Simulation summary

PdIrLaSi2 (space group I-4m2) | DFT-r2SCAN | CIE 1976 lightness: 76 | colour parameter a*: -4 | colour coordinate b*: 13 | C* (CIELAB color): 13
Sc2Pt2Ga3Al (space group Cm) | DFT-r2SCAN | CIE 1976 lightness: 77 | colour parameter a*: 2 | colour coordinate b*: 3 | C* (CIELAB color): 4
V5Ge2As (space group I4/mcm) | DFT-r2SCAN | CIE 1976 lightness: 78 | colour parameter a*: -1 | colour coordinate b*: 3 | C* (CIELAB color): 3
AuPd2Ca3 (space group Cmmm) | DFT-r2SCAN | CIE 1976 lightness: 85 | colour parameter a*: 2 | colour coordinate b*: 13 | C* (CIELAB color): 13
Sr2Pt4Zn3Si (space group P-4m2) | DFT-r2SCAN | CIE 1976 lightness: 81 | colour parameter a*: 0.00 | colour coordinate b*: 5 | C* (CIELAB color): 5
PrNiZn (space group P-62m) | DFT-r2SCAN | CIE 1976 lightness: 81 | colour parameter a*: -5 | colour coordinate b*: 1 | C* (CIELAB color): 5
CsSe2 (space group C2/c) | r2SCAN+rVV10 | CIE 1976 lightness: 57 | colour parameter a*: -7 | colour coordinate b*: 6 | C* (CIELAB color): 9
AuGd (space group Cmcm) | DFT-r2SCAN | CIE 1976 lightness: 80 | colour parameter a*: 0.00 | colour coordinate b*: 7 | C* (CIELAB color): 7
Ru3Pu5 (space group I4/mcm) | DFT-r2SCAN | CIE 1976 lightness: 82 | colour parameter a*: 1 | colour coordinate b*: 3 | C* (CIELAB color): 3
PtNi3 (space group Pmm2) | DFT-r2SCAN | CIE 1976 lightness: 86 | colour parameter a*: 0.00 | colour coordinate b*: 3 | C* (CIELAB color): 3
SnAu2Sc2 (space group P4/mbm) | DFT-r2SCAN | CIE 1976 lightness: 81 | colour parameter a*: 0.00 | colour coordinate b*: 1 | C* (CIELAB color): 1
TiPt (space group Cmcm) | DFT-r2SCAN | CIE 1976 lightness: 77 | colour parameter a*: 3 | colour coordinate b*: 2 | C* (CIELAB color): 4
AgPdF4 (space group I4/mcm) | DFT-r2SCAN | CIE 1976 lightness: 54 | colour parameter a*: -13 | colour coordinate b*: 20 | C* (CIELAB color): 24
SnPtTb (space group P-62m) | DFT-r2SCAN | CIE 1976 lightness: 76 | colour parameter a*: 0.00 | colour coordinate b*: 7 | C* (CIELAB color): 7
RhCrV2 (space group P4/mmm) | DFT-r2SCAN | CIE 1976 lightness: 80 | colour parameter a*: 1 | colour coordinate b*: -1 | C* (CIELAB color): 2
Sr4AgAu3 (space group Pmm2) | DFT-r2SCAN | CIE 1976 lightness: 74 | colour parameter a*: 10 | colour coordinate b*: 4 | C* (CIELAB color): 11
Sc5ZnS8 (space group F-43m) | DFT-r2SCAN | CIE 1976 lightness: 51 | colour parameter a*: 1 | colour coordinate b*: -11 | C* (CIELAB color): 11
BiAg (space group P63/mmc) | r2SCAN+rVV10 | CIE 1976 lightness: 85 | colour parameter a*: 6 | colour coordinate b*: -2 | C* (CIELAB color): 6
Rh4ScLa2P3 (space group P-4m2) | DFT-r2SCAN | CIE 1976 lightness: 72 | colour parameter a*: 2 | colour coordinate b*: -4 | C* (CIELAB color): 5
In2YBa3O6 (space group P-3m1) | DFT-r2SCAN | CIE 1976 lightness: 46 | colour parameter a*: 1 | colour coordinate b*: -14 | C* (CIELAB color): 14
Ni4SrSbAs2 (space group P4/mmm) | DFT-r2SCAN | CIE 1976 lightness: 76 | colour parameter a*: 4 | colour coordinate b*: 12 | C* (CIELAB color): 13
Hf2V3Si4 (space group P21/c) | DFT-r2SCAN | CIE 1976 lightness: 75 | colour parameter a*: 1 | colour coordinate b*: 3 | C* (CIELAB color): 4
Ni3Ti-type Pt3Ti | DFT-r2SCAN | CIE 1976 lightness: 82 | colour parameter a*: 1 | colour coordinate b*: -5 | C* (CIELAB color): 5
ZnNi2Mn (space group Fm-3m) | DFT-r2SCAN | CIE 1976 lightness: 77 | colour parameter a*: -2 | colour coordinate b*: 9 | C* (CIELAB color): 9
Ni5HfB2 (space group Immm) | DFT-r2SCAN | CIE 1976 lightness: 83 | colour parameter a*: -1 | colour coordinate b*: 3 | C* (CIELAB color): 3
Nb3Ag2 (space group I4/mmm) | DFT-r2SCAN | CIE 1976 lightness: 81 | colour parameter a*: 1 | colour coordinate b*: 0.00 | C* (CIELAB color): 1
Ba2BiSb (space group Amm2) | r2SCAN+rVV10 | CIE 1976 lightness: 69 | colour parameter a*: -1 | colour coordinate b*: -3 | C* (CIELAB color): 3
ZnPt3Sc3 (space group Cmcm) | DFT-r2SCAN | CIE 1976 lightness: 77 | colour parameter a*: 2 | colour coordinate b*: 11 | C* (CIELAB color): 11
TaSnSe2 (space group C2) | DFT-r2SCAN | CIE 1976 lightness: 72 | colour parameter a*: -3 | colour coordinate b*: 7 | C* (CIELAB color): 7
AlFe6Ti (space group P4/mmm) | DFT-r2SCAN | CIE 1976 lightness: 80 | colour parameter a*: 3 | colour coordinate b*: 1 | C* (CIELAB color): 3
ScNb2C2 (space group C2/c) | DFT-r2SCAN | CIE 1976 lightness: 73 | colour parameter a*: 1 | colour coordinate b*: 4 | C* (CIELAB color): 5
WTi3C4 (space group I4/mmm) | DFT-r2SCAN | CIE 1976 lightness: 68 | colour parameter a*: -1 | colour coordinate b*: -6 | C* (CIELAB color): 6